First-principles data

## COS (#160)
r2SCAN and r2SCAN+rVV10 results
highest polar longitudinal frequency: 2135 cm-1

## Y2ZnMnO6 (#14)
r2SCAN+U and HSE06 results
highest polar longitudinal frequency: 693 cm-1

## LaSnF7 (#14)
DFT-r2SCAN results
highest polar longitudinal frequency: 632 cm-1

## GaAlCrF6 (#5)
r2SCAN+U and HSE06 results
highest polar longitudinal frequency: 663 cm-1

## BaMnO2Se (#63)
r2SCAN and HSE06 results
highest polar longitudinal frequency: 669 cm-1

## Ba3NiTa2O9 (#164)
r2SCAN+U and HSE06 results
highest polar longitudinal frequency: 814 cm-1

## Ca3GeSe4 (#25)
r2SCAN and r2SCAN+rVV10 results
highest polar longitudinal frequency: 256 cm-1

## quadruple perovskite LaCu3Fe4O12
r2SCAN+U and HSE06 results
highest polar longitudinal frequency: 642 cm-1

## tetragonal ZrOS (#129)
DFT-r2SCAN results
highest polar longitudinal frequency: 642 cm-1

## Ca2SnO4 (#55)
DFT-r2SCAN results
highest polar longitudinal frequency: 654 cm-1

## Cu2NiF9 (#5)
r2SCAN+U and PBEsol+U results
highest polar longitudinal frequency: 646 cm-1

## cubic Y2O3 (Ia-3)
DFT-r2SCAN results
highest polar longitudinal frequency: 620 cm-1

## Ba2NiPtO6 (#164)
r2SCAN+U results
highest polar longitudinal frequency: 628 cm-1

## BiInSe2 (#160)
r2SCAN and r2SCAN+rVV10 results
highest polar longitudinal frequency: 165 cm-1

## DyWO4Br (#2)
DFT-r2SCAN results
highest polar longitudinal frequency: 1000 cm-1

## rock-salt RbCl (#225)
r2SCAN and r2SCAN+rVV10 results
highest polar longitudinal frequency: 179 cm-1
measured: zone-centre LO phonon 173 cm⁻¹ (NaCl structure, 80 K, inelastic neutron scattering)